| Formula | Symmetry | Theory | Remark | Result |
|---|---|---|---|---|
| rhombohedral Al2 B1 Ga4 Sb7 | #160 | PET-OMAD-S (machine-learned potential) | - | volume of the conventional unit cell (hexagonal axes) 1137 Å³; number of formula units Z 3 |
| tetragonal gadolinium oxyfluoride | #129 | SevenNet-l3i5+D3(BJ) (machine-learned potential) | - | cell volume V 73.34 Å³; number of formula units Z 2 |
| rhombohedral magnesium nitride | #167 | GGA-PBEsol | - | unit-cell volume (hexagonal axes, 30 atoms) 359.9 Å³ |
| hexagonal mercury | #194 | MACE-MPA-0 (machine-learned potential) | - | cell volume 120.3 Å³; number of atoms in the cell 4 |
| tetragonal As1 Mn1 Na1 | #129 | r²SCAN | - | volume of the conventional unit cell (6 atoms) 122.9 Å³ |
| hexagonal Bi2 Zn1 Zr6 | #189 | r²SCAN | - | unit-cell volume 204.8 Å³; number of atoms in the cell 9 |
| hexagonal Cs1 Na1 Pd1 Si2 | #187 | GGA-PBEsol | - | unit cell volume (Z = 1) 178.4 Å³ |
| MgSn2ZnTe4 | Pmm2 | AM05 | - | volume of the conventional unit cell (8 atoms) 281.7 Å³ |
| rhombohedral K5 Li1 Sb2 | #166 | MACE-MPA-0 (machine-learned potential) | - | conventional cell volume (hexagonal axes) 901.7 Å³; number of formula units Z 3; volume per atom 37.57 Å³ |
| triclinic ordered BaSb0.75As0.25 | #1 | r²SCAN | - | cell volume (8 atoms) 310.3 Å³ |
| Heusler Ni2TiGa | #225 | revPBE+D3 | - | conventional cell volume 193.8 Å³; number of atoms in the cell 16 |
| trigonal Cd2 In1 S4 Y1 | #164 | HSE | - | unit-cell volume 206.6 Å³; number of atoms in the cell 8 |
| NaPrS2 | R-3m | MACE-MPA-0 (machine-learned potential) | - | cell volume V (hexagonal axes, 12 atoms) 304.6 Å³ |
| cubic C1 Cr4 N3 | #221 | GGA-PBE | not the ground state; doubtful | volume of the conventional unit cell (Z = 1) 70.93 Å³ |
| Ni2TiO4 | P4122 | r²SCAN | - | unit cell volume 291.5 Å³; number of atoms in the cell 28 |
| hexagonal Mo3 S8 Ta1 | #187 | PBE+D3(BJ) | - | unit cell volume (Z = 1) 211.7 Å³ |